Calculated properties

compound  method  remark  result
rhombohedral NaTmS2(10-14) on orthorhombic Rb2S3(010)  r²SCAN+rVV10  -  work of separation 0.67 J/m²; shortest distance across 2.88 Å; interface dipole 1.99 eV
Fm-3m Al(100) on Im-3m W(100)  r²SCAN+rVV10  -  work of separation 4.85 J/m²; shortest distance across 2.64 Å; contact potential -0.05 eV
Pa-3 ZnSe2(110) on I-42d AgGaTe2(110)  r²SCAN+rVV10  -  work of separation 0.561 J/m²; shortest distance across 2.48 Å; interface dipole -0.0317 eV
Fm-3m LiCl(100) on Fddd RuAl2(101)  r²SCAN+rVV10  -  work of separation 0.273 J/m²; shortest distance across 3.12 Å; interface dipole -0.537 eV
rhombohedral Ni3Se2(01-12) on monoclinic TiS3(001)  r²SCAN+rVV10  this method failed a lab check: work of separation  work of separation 0.25 J/m²
cubic YB6(110) on cubic KMgF3(110), lattice match 2  r²SCAN+rVV10  this method failed a lab check: work of separation  work of separation 1.29 J/m²
I4/mmm K2HgO2(110) on P-3m1 La2O2Se(0001)  r²SCAN+rVV10  -  work of separation 0.600 J/m²; shortest distance across 2.52 Å; interface dipole -1.24 eV
cubic Co2FeAl(100) on tetragonal PbTiO3(100)  r²SCAN+rVV10  this method failed a lab check: work of separation  work of separation 2.92 J/m²
tetragonal Ba4As2O(001) on cubic Y3Al5O12(100)  r²SCAN+rVV10  -  work of separation 1.52 J/m²; shortest distance across 2.43 Å; interface dipole -0.570 eV
cubic In2O3(110) on SiC(110) (F-43m)  r²SCAN+rVV10  -  work of separation 3.07 J/m²; shortest distance across 1.48 Å; interface dipole -1.37 eV
Pt3Sn(111) in contact with ZrSiO4(100) (zircon structure)  r²SCAN+rVV10  this method failed a lab check: a work of adhesion's change between two substrates  work of separation 0.79 J/m²; work of adhesion (at most twice the metal's surface energy) 0.79 J/m²; contact angle 123 degrees
F-43m SiC(110) on Pm-3m Mg3NF3(100)  r²SCAN+rVV10  -  work of separation 1.87 J/m²; shortest distance across 1.87 Å; interface dipole 2.49 eV
orthorhombic RuB2(110) on tetragonal Mg2NF(001), lattice match 3  r²SCAN+rVV10  this method failed a lab check: work of separation  work of separation 1.63 J/m²
cubic SrO(100) on orthorhombic SrCaGe(001)  r²SCAN+rVV10  -  work of separation 0.584 J/m²; shortest distance across 2.35 Å; interface dipole -1.51 eV
Ta(110) in contact with ThO2(110) (fluorite structure)  r²SCAN+rVV10  this method failed a lab check: a work of adhesion's change between two substrates  work of separation 1.68 J/m²; work of adhesion (at most twice the metal's surface energy) 1.68 J/m²; contact angle 114 degrees
hexagonal Mg(10-11) on monoclinic Ga2O3(100)  r²SCAN+rVV10  this method failed a lab check: work of separation  work of separation 1.35 J/m²
tetragonal CuBS2(110) on hexagonal CdSe(10-10)  r²SCAN+rVV10  -  work of separation 0.379 J/m²; shortest distance across 2.21 Å; interface dipole 0.271 eV
R3m BaTiO3(11-20) on P-3m1 Cs2PtC2(10-10)  r²SCAN+rVV10  -  work of separation 0.397 J/m²; shortest distance across 2.86 Å; interface dipole 1.78 eV
cubic LaAlO3(110) on cubic SrTiO3(110)  r²SCAN+rVV10  -  work of separation 3.41 J/m²; shortest distance across 1.91 Å; interface dipole -0.05 eV
P63/mmc V2AlC(0001) on Cm ScAl3N4(010) [wurtzite (11-20)]  r²SCAN+rVV10  this method failed a lab check: work of separation  work of separation 2.62 J/m²
orthorhombic VB(010) on cubic Cu2O(110)  r²SCAN+rVV10  this method failed a lab check: work of separation  work of separation 4.05 J/m²
Fm-3m Rh(110) on P63/mmc AuSn(0001)  r²SCAN+rVV10  -  work of separation 3.54 J/m²; shortest distance across 2.54 Å; contact potential 0.19 eV
cubic NaBr(100) on cubic InP(100)  r²SCAN+rVV10  -  work of separation 0.511 J/m²; shortest distance across 2.94 Å; interface dipole -1.03 eV
orthorhombic Cu2ZnSiS4(110) on rhombohedral Bi2Te3(0001)  r²SCAN+rVV10  -  work of separation 0.261 J/m²; shortest distance across 2.88 Å; interface dipole 0.422 eV